We ran DFT-r2SCAN on RbNaPtF₆ (P312, #149) and found that its lowest q = 0 optical phonon frequency ν_opt (minus sign if imaginary) is 44.75 cm⁻¹.
When spinel CoFe₂O₄ is calculated with DFT-HSE06, the max abs(m) in Fe atomic spheres is 4.04 Bohr magnetons, the max abs(m) in Co atomic spheres is 2.46 Bohr magnetons and the max abs(m) in O atomic spheres is 0.26 Bohr magnetons.
When SrPdGa₂Ge (Cmcm, #63) is calculated with DFT-r2SCAN, the energy width ΔE of the hyperbolic window is 0.00 eV and the average interband dielectric loss factor ε″ over the 800–2500 nm band is 31.
When Hf₆CuIn₂ (P6̄2m, #189) is calculated with DFT-r2SCAN, the reflectance at 450 nm is 48 %, the reflectance at 550 nm is 56 %, the reflectance at 633 nm is 56 % and the reflectance at 650 nm is 55 %.